Computed values

At the MACE-MPA-0 (machine-learned potential) level, trigonal Al4Fe3Mn2 (P-3m1) shows a unit-cell volume (9 atoms) of 110.8 Å³.

At the r2SCAN level, rhombohedral AgSc3Y2Se8 (R3m) shows a unit-cell volume (hexagonal axes) of 1131 Å³ and a number of formula units Z of 3.

At the PBEsol level, alpha-Sn (Fd-3m) shows a unit-cell volume (8 atoms) of 279.4 Å³.

According to PET-OMat-S (machine-learned potential), monoclinic Al5PSbAs3 (Cm) has a unit-cell volume of 483.2 Å³, a number of formula units Z of 2 and a volume per atom of 24.16 Å³.

At the LDA level, Zr2SiGe (Pmn21) shows a unit-cell volume of 139.1 Å³ and a number of formula units Z of 2.

At the r2SCAN+rVV10 level, Cs7AsTe2 (P63/mmc) shows a unit-cell volume of 1074 Å³ and a number of formula units Z of 2.

According to SevenNet-0 (machine-learned potential), Nb3Al5 (Cmmm) (remark: doubtful: it relaxed to a cell whose proportions differ from the given one's by over 8%) has a unit-cell volume (Z = 2) of 264.5 Å³.

According to LDA, cubic germanium monoselenide has a unit-cell volume of 166.2 Å³, a number of atoms in the cell of 8 and a volume per atom of 20.78 Å³.

According to r2SCAN, orthorhombic IrPmSi2 (Cmcm) has a unit-cell volume (16 atoms) of 297.1 Å³ and a volume per atom of 18.57 Å³.

At the r2SCAN+rVV10 level, triclinic MgCs2S3 (P-1) shows a unit-cell volume of 383.4 Å³ and a number of formula units Z of 2.

At the HSE06 level, rhombohedral SnInAlMgO6 (R3) shows a unit-cell volume (hexagonal axes, 30 atoms) of 326.7 Å³.

According to PET-OMat-S (machine-learned potential), monoclinic Ag6Au2Mn (C2/m) has a unit-cell volume of 315.6 Å³ and a number of atoms in the cell of 18.